Simulation summary

When ordered Si0.125Ge0.875 [#115] (uniaxial strain ε = -2% along [110]) is calculated with hybrid DFT (HSE06), the mean transverse strain is 0.543 %.